{"compound": "BaO9V4", "space_group": "No. 85", "system": "double counting: following, bands: r2scan, kelvin: 600", "method": "r2SCAN+DMFT at 600 K", "magnetic ions' share of the states at the poorer edge of the gap by DMFT, taken as 0 if there is no gap or a wide band sets it [%]": 84}
{"compound": "Al6Si5", "space_group": "No. 167", "method": "DFT (r2SCAN)", "remark": "without LO-TO splitting", "highest zone-center phonon [cm⁻¹]": 427}
{"compound": "SrCaLu4O8", "space_group": "Amm2", "method": "MS-PBEl", "calculated smallest direct gap [eV]": 3.449}
{"compound": "CdFrLiO2", "space_group": "No. 12", "method": "r2SCAN shifted to the HSE06 gap", "refractive index at 589 nm (at 18° from c)": 1.98, "refractive index at 589 nm (at 29° from a)": 2.10, "refractive index at 589 nm (along b)": 2.10}
{"compound": "AuGaCr4S8", "space_group": "F-43m", "method": "hybrid DFT (HSE06)", "calculated band gap [eV]": 1.6}
{"compound": "Mg2SeTe", "space_group": "No. 122", "method": "GW (G0W0@r2SCAN)", "calculated band gap [eV]": 4.1}
{"compound": "CaF8SrZn2", "space_group": "No. 82", "method": "DFT (r2SCAN)", "electron density of states mass [m_e]": 0.57, "effective density of conduction states at 300 K [per cm³]": 1.1e+19, "distance to the next conduction band [eV]": 3.26, "hole mass [m_e]": 10, "hole density of states mass [m_e]": 7.8, "effective density of valence states at 300 K [per cm³]": 5.5e+20}
{"compound": "FrPaS3", "space_group": "No. 221", "method": "r2SCAN+rVV10", "energy above hull [meV/atom]": 0.0, "density [g/cm³]": 6.19, "formation energy with spin-orbit coupling [eV/atom]": -1.822}
{"compound": "LaMg2Sn2Zn2", "space_group": "No. 166", "method": "DFT (r2SCAN)", "unscreened plasma energy of free electrons [eV]": 4.40, "least unscreened plasma energy over polarisations [eV]": 2.74, "lowest plasmon [eV]": 12.46, "sunlight absorbed by an opaque piece [%]": 40, "daylight through a 10 nm film [%]": 15, "width of hyperbolic range [eV]": 0.00}
{"compound": "ZrTiAs2", "space_group": "P-3m1", "method": "PET-OMat-S (machine-learned potential)", "elastic constant C44 [GPa]": 44.48, "Poisson's ratio (Hill average)": 0.327, "longitudinal speed of sound in a polycrystal [km/s]": 5.147, "transverse speed of sound in a polycrystal [km/s]": 2.612, "elastic Debye temperature [K]": 325.9}
{"compound": "Pd7GaP2", "space_group": "I4/mmm", "method": "DFT (r2SCAN)", "states at the Fermi level [per eV per atom]": 0.37}
{"compound": "ScTa4C4", "space_group": "I4/m", "method": "DFT (r2SCAN)", "quadrupole coupling size (Ta) [MHz]": 1185, "highest NQR line (Ta) [MHz]": 253, "field gradient Vzz (C) [×10²¹ V/m²]": -0.79, "field gradient's asymmetry (C)": 0.25}
{"compound": "As2InKMg", "space_group": "No. 12", "method": "DFT (r2SCAN)", "r2SCAN gap without the coupling [eV]": 1.03}
{"compound": "β-Sr2SiO4", "space_group": "P21/c", "method": "MN12-SX", "calculated widest gap near the Fermi level [eV]": 6.258, "calculated gap between filled and empty levels [eV]": 6.258}
{"compound": "BaPdPtSn", "space_group": "R3m", "method": "DFT (r2SCAN)", "formation energy [eV per atom]": -0.8}
{"compound": "2D heterostructure SnS2/BiOI", "method": "r2SCAN+rVV10 with HSE06 band edges", "remark": "this method failed a lab check: barrier for holes", "hole barrier from the lower sheet into the upper [eV]": 0.579}
{"compound": "CdCs4Ge2O7", "space_group": "No. 2", "method": "r2SCAN shifted to the HSE06 gap", "refractive index at long wavelengths": 1.69, "electronic permittivity": 2.86, "refractive index at 589 nm": 1.72, "birefringence at long wavelengths": 0.049, "birefringence at 589 nm": 0.054, "Abbe number": 36}
{"compound": "La3FeBr3", "space_group": "P21/m", "method": "r2SCAN+rVV10", "energy above hull [meV/atom]": 63, "cohesive energy [eV/atom]": 4.46, "density [g/cm³]": 5.36}
{"compound": "BaO6SbTa", "space_group": "No. 163", "method": "DFT (r2SCAN)", "distance to the next valence band [eV]": 0.10}
{"compound": "GdMgNaO6W", "space_group": "No. 4", "method": "DFT (r2SCAN)", "highest phonon frequency [cm-1]": 897, "highest longitudinal phonon frequency at gamma [cm-1]": 894, "mean phonon frequency [cm-1]": 352, "Debye temperature of the mean phonon frequency [K]": 676, "widest phonon gap [cm-1]": 18, "zero point energy [meV/atom]": 65.6}
{"compound": "AmO6Rb6", "space_group": "No. 148", "method": "DFT (r2SCAN)", "other spins edge below the valence band top [eV]": 0.95, "other spins edge above the conduction band bottom [eV]": 1.36}
{"compound": "MgY2Zn3", "space_group": "No. 164", "method": "DFT (r2SCAN)", "density [g/cm³]": 5.30, "energy above competing phases [meV/atom]": 31, "cohesive energy [eV/atom]": 2.75, "states at Fermi level [per eV per atom]": 0.63}
{"compound": "Al2CuMgPd2Y3(010) surface", "space_group": "No. 38", "system": "18.5 Å thick film", "method": "hybrid DFT (HSE06)", "remark": "doubtful: it includes the strain energy of another functional's geometry", "surface energy [J/m²]": 1.5}
{"compound": "BeN2Sr2", "space_group": "No. 139", "method": "PET-OMat-S (machine-learned potential)", "volume [Å³ per atom]": 18}